DFT results

1. triclinic BaSc$_{2}$P$_{4}$O$_{14}$ [P$\bar{1}$]: r²SCAN F$_{vib}$(50 K) 93 meV per atom, F$_{vib}$(100 K) 91 meV per atom, F$_{vib}$(200 K) 83 meV per atom, F$_{vib}$(298 K) 69 meV per atom, F$_{vib}$(600 K) -6 meV per atom, F$_{vib}$(1000 K) -156 meV per atom
2. tetragonal RbNbO$_{5}$AsCl [P4/nmm]: r²SCAN F$_{vib}$(50 K) 62 meV per atom, F$_{vib}$(100 K) 59 meV per atom, F$_{vib}$(200 K) 44 meV per atom, F$_{vib}$(298 K) 20 meV per atom, F$_{vib}$(600 K) -88 meV per atom, F$_{vib}$(1000 K) -286 meV per atom
3. monoclinic Co$_{3}$Ir$_{2}$ intermetallic [C2/m]: r²SCAN F$_{vib}$(50 K) 29 meV per atom, F$_{vib}$(100 K) 26 meV per atom, F$_{vib}$(298 K) -22 meV per atom, F$_{vib}$(600 K) -157 meV per atom, F$_{vib}$(1000 K) -394 meV per atom
4. monoclinic barium manganese oxide (Ba$_{2}$MnO$_{3}$) [C2/c]: r²SCAN+U F$_{vib}$(50 K) 41 meV per atom, F$_{vib}$(100 K) 37 meV per atom, F$_{vib}$(200 K) 21 meV per atom, F$_{vib}$(298 K) -6 meV per atom, F$_{vib}$(600 K) -128 meV per atom, F$_{vib}$(1000 K) -348 meV per atom
5. Sr11In7 [Fm-3m]: r²SCAN F$_{vib}$(50 K) 13 meV per atom, F$_{vib}$(100 K) 4 meV per atom, F$_{vib}$(200 K) -31 meV per atom, F$_{vib}$(298 K) -78 meV per atom, F$_{vib}$(600 K) -266 meV per atom, F$_{vib}$(1000 K) -576 meV per atom
6. tetragonal LaB$_{2}$C$_{2}$ [P4/mbm]: r²SCAN F$_{vib}$(50 K) 106 meV per atom, F$_{vib}$(100 K) 105 meV per atom, F$_{vib}$(200 K) 99 meV per atom, F$_{vib}$(298 K) 88 meV per atom, F$_{vib}$(600 K) 26 meV per atom, F$_{vib}$(1000 K) -106 meV per atom
7. anhydrite III (anhydrous calcium sulfate) [P6$_{2}$22]: r²SCAN F$_{vib}$(50 K) 91 meV per atom, F$_{vib}$(100 K) 89 meV per atom, F$_{vib}$(200 K) 80 meV per atom, F$_{vib}$(298 K) 64 meV per atom, F$_{vib}$(600 K) -15 meV per atom, F$_{vib}$(1000 K) -171 meV per atom
8. delafossite silver aluminium oxide [R$\bar{3}$m]: r²SCAN F$_{vib}$(50 K) 73 meV per atom, F$_{vib}$(100 K) 71 meV per atom, F$_{vib}$(200 K) 63 meV per atom, F$_{vib}$(298 K) 48 meV per atom, F$_{vib}$(600 K) -31 meV per atom, F$_{vib}$(1000 K) -192 meV per atom
9. orthorhombic silver zinc fluoride (AgZn$_{2}$F$_{5}$) [Cmcm]: r²SCAN F$_{vib}$(50 K) 41 meV per atom, F$_{vib}$(100 K) 38 meV per atom, F$_{vib}$(200 K) 22 meV per atom, F$_{vib}$(298 K) -4 meV per atom, F$_{vib}$(600 K) -124 meV per atom, F$_{vib}$(1000 K) -341 meV per atom
10. tetragonal silver aluminum tin telluride (AgAlSnTe$_{4}$) [I$\bar{4}$]: r²SCAN+rVV10 F$_{vib}$(50 K) 22 meV per atom, F$_{vib}$(100 K) 14 meV per atom, F$_{vib}$(200 K) -15 meV per atom, F$_{vib}$(298 K) -55 meV per atom, F$_{vib}$(600 K) -221 meV per atom, F$_{vib}$(1000 K) -502 meV per atom
11. monoclinic europium ruthenium oxide (Eu$_{5}$Ru$_{2}$O$_{12}$) [C2/m]: r²SCAN F$_{vib}$(50 K) 58 meV per atom, F$_{vib}$(100 K) 56 meV per atom, F$_{vib}$(200 K) 46 meV per atom, F$_{vib}$(298 K) 28 meV per atom, F$_{vib}$(600 K) -66 meV per atom, F$_{vib}$(1000 K) -246 meV per atom
12. monoclinic lanthanum tantalum oxide (La$_{5}$Ta$_{2}$O$_{12}$) [C2/m]: r²SCAN F$_{vib}$(50 K) 55 meV per atom, F$_{vib}$(100 K) 53 meV per atom, F$_{vib}$(200 K) 41 meV per atom, F$_{vib}$(298 K) 22 meV per atom, F$_{vib}$(600 K) -77 meV per atom, F$_{vib}$(1000 K) -265 meV per atom
13. La3BO3N2 [Pnma]: r²SCAN F$_{vib}$(50 K) 67 meV per atom, F$_{vib}$(100 K) 65 meV per atom, F$_{vib}$(200 K) 54 meV per atom, F$_{vib}$(298 K) 35 meV per atom, F$_{vib}$(600 K) -60 meV per atom, F$_{vib}$(1000 K) -240 meV per atom
14. triclinic Ti$_{4}$O$_{7}$ (tetratitanium heptaoxide) [P1]: r²SCAN+U F$_{vib}$(50 K) 70 meV per atom, F$_{vib}$(100 K) 69 meV per atom, F$_{vib}$(200 K) 63 meV per atom, F$_{vib}$(298 K) 50 meV per atom, F$_{vib}$(600 K) -26 meV per atom, F$_{vib}$(1000 K) -182 meV per atom
15. orthorhombic scandium titanium oxide (Sc$_{2}$TiO$_{5}$) [Pnma]: r²SCAN F$_{vib}$(50 K) 69 meV per atom, F$_{vib}$(100 K) 68 meV per atom, F$_{vib}$(200 K) 60 meV per atom, F$_{vib}$(298 K) 46 meV per atom, F$_{vib}$(600 K) -35 meV per atom, F$_{vib}$(1000 K) -198 meV per atom
16. monoclinic lithium chromium fluoride (Li$_{2}$CrF$_{6}$) [P2$_{1}$/c]: r²SCAN+U F$_{vib}$(50 K) 61 meV per atom, F$_{vib}$(100 K) 59 meV per atom, F$_{vib}$(200 K) 51 meV per atom, F$_{vib}$(298 K) 34 meV per atom, F$_{vib}$(600 K) -55 meV per atom, F$_{vib}$(1000 K) -229 meV per atom
17. chalcopyrite zinc silicon diphosphide: r²SCAN F$_{vib}$(50 K) 53 meV per atom, F$_{vib}$(100 K) 52 meV per atom, F$_{vib}$(200 K) 41 meV per atom, F$_{vib}$(298 K) 21 meV per atom, F$_{vib}$(600 K) -77 meV per atom, F$_{vib}$(1000 K) -265 meV per atom
18. La3WO6(BO3) [P63]: r²SCAN F$_{vib}$(50 K) 72 meV per atom, F$_{vib}$(100 K) 70 meV per atom, F$_{vib}$(200 K) 59 meV per atom, F$_{vib}$(298 K) 41 meV per atom, F$_{vib}$(600 K) -49 meV per atom, F$_{vib}$(1000 K) -222 meV per atom